First-principles data

According to r2SCAN meta-GGA, Au₄LaCa [I4̄m2] has a spectral reflectance R(λ) at 450 nm of 46 %, a spectral reflectance R(λ) at 550 nm of 50 %, a spectral reflectance R(λ) at 633 nm of 50 % and a spectral reflectance R(λ) at 650 nm of 52 %.

At the r2SCAN+rVV10 with HSE06 band edges level, a Tb_{Cd} center in ordered Mg₀.₅Cd₀.₅Te [Pmc2₁] (under the most favorable growth conditions for the defect) shows a formation energy (charge +1, Fermi level at VBM) of -0.25 eV and a formation energy (charge -1, Fermi level at VBM) of 4.10 eV.

According to r2SCAN+U, FeSbO₄ [Cmmm] (600 K) has a lattice thermal conductivity (kL) of 13 W/m-K, a monoisotopic lattice thermal conductivity of 13 W/m-K, a lattice thermal conductivity κL for 100 nm grains of 9.2 W/m-K, a lattice contribution to the thermal diffusivity of 3.8 mm²/s, a constant-volume heat capacity of 3.41 MJ/(m³ K) and a heat-capacity-weighted phonon–phonon linewidth in per cent of frequency of 2.3.

According to r2SCAN meta-GGA, Sn₂Cs₂Cl₅I [Amm2] (biaxial ε∥ = +1%, (001) plane) (remark: without LO-TO splitting) has a top zone-centre optical mode of 263 cm⁻¹.

According to r2SCAN+U, Ti₃O₅ [Cmc2₁] has a C44 of 73.8 GPa, a C55 of 70.9 GPa and a C66 of 30.6 GPa.

According to r2SCAN meta-GGA, Al₂PrLaO₆ [R32] has a heat of formation of -3.58 eV per atom.

According to r2SCAN meta-GGA, the Zn₂OS(101) surface [I4̄2d] (terminated by a half-occupied layer of Zn over S) has an E_surf of 0.87 J/m^2.

According to r2SCAN meta-GGA, SrLi6F8 [R-3] has a computed bandgap of 8.42 eV.

According to PET-OMat-S (machine-learned potential), Al₄Nb₂Sc [I4/mmm] has a VRH shear modulus G of 70.65 GPa, a Young's modulus (Voigt–Reuss–Hill average) of 173.6 GPa, an elastic stiffness coefficient c11 of 194.9 GPa, an elastic stiffness coefficient c12 of 74.19 GPa, an elastic stiffness coefficient c13 of 65.77 GPa and an elastic stiffness coefficient c33 of 163.3 GPa.

According to r2SCAN+rVV10, In₂GeI₈ [C2/m] has an n-type DOS effective mass of 0.67 m0, an effective conduction band density of states (300 K) of 1.4e+19 cm⁻³, a splitting between the lowest and second-lowest conduction bands of 0.37 eV, an effective hole mass of 1.4 m0, a mh* (DOS) of 1.9 m0 and a 300 K effective density of valence-band states NV of 6.8e+19 cm⁻³.

At the r2SCAN + spin-orbit coupling level, conduction-band electrons in ZnBa₂SbP [P2₁/m] (remark: The undoped crystal's own electrons and holes change the coefficient by 10 μV/K or more up to 10¹⁸ per cm³ at 600 K and up to 10¹⁹ at 900 K, and the second set's often at heavier doping and lower temperature too. Those values, of which some even have their sign reversed, hang on the gap, and on giving electrons and holes the same relaxation time. r2SCAN usually makes a gap too narrow. HSE06 gives these bands a gap of 0.92 eV) shows a thermopower at 900 K for a doping level of 1e+18 cm⁻³ of 37 μV K⁻¹, a thermopower at 900 K for a doping level of 1e+19 cm⁻³ of -393 μV K⁻¹, a thermopower at 900 K for a doping level of 1e+20 cm⁻³ of -311 μV K⁻¹ and a thermopower at 900 K for a doping level of 1e+21 cm⁻³ of -126 μV K⁻¹.

According to PET-OMat-S (machine-learned potential), Sc6CuTeSe [P-62m] has a polycrystalline shear wave velocity of 2.799 km/s and a Debye temperature from elastic constants of 336.3 K.